B$_5$Ni$_3$W$_2$ [Imm2] / PBE / unit cell volume 196.2 Å³ / number of atoms in the cell 20 / volume per atom 9.810 Å³
Al$_2$BaMg$_2$N$_4$ [C2/m] / r²SCAN / unit cell volume (18 atoms) 233.8 Å³
CrFeV$_2$ [Fm$\bar{3}$m] / PBEsol / unit cell volume 184.8 Å³ / number of atoms in the cell 16
B$_4$Co$_4$Sm [P4$_2$/n] / r²SCAN / unit cell volume 183.6 Å³ / number of atoms in the cell 18
La3Sc [Pm-3m] / r²SCAN / unit cell volume (4 atoms) 135.2 Å³ / volume per atom 33.81 Å³
TiGeSe [P4/nmm] / PBEsol / unit cell volume 99.41 Å³ / number of atoms in the cell 6 / volume per atom 16.57 Å³
GaHfPdRh [F$\bar{4}$3m] / r²SCAN / unit cell volume (16 atoms) 252.6 Å³ / volume per atom 15.79 Å³
Al$_3$Ti [Fm$\bar{3}$m] / EAM (force field) / unit cell volume (Z = 4) 293.0 Å³
B$_2$Mo$_2$Ru [P4/mbm] / r²SCAN / unit cell volume (Z = 2) 110.7 Å³
LuS [P6$_3$/mmc] / r2SCAN+D3(BJ) / unit cell volume (4 atoms) 77.48 Å³ / volume per atom 19.37 Å³
Ba$_2$O$_6$TiZr [P4mm] / SevenNet-0 (machine-learned potential) / unit cell volume 144.7 Å³ / number of formula units Z 1 / volume per atom 14.47 Å³
Sb$_3$Se$_2$ [R$\bar{3}$m] / PET-OMat-S (machine-learned potential) / unit cell volume (hexagonal axes, Z = 3) 422.8 Å³ / volume per atom 28.19 Å³
rutile O$_2$Ti / PET-OMat (a learned potential that was trained on PBE), at its own relaxed structure and not DFT's / unit cell volume 64.20 Å³ / number of formula units Z 2
Sm3Si2B12 [Cmmm] / r²SCAN / unit cell volume (Z = 2) 394.1 Å³
Sc3BiAs [Pnma] / r²SCAN / unit cell volume (Z = 4) 462.8 Å³
Cu$_4$PdSr [P$\bar{6}$m2] / SCAN+rVV10 / unit cell volume 95.16 Å³ / number of formula units Z 1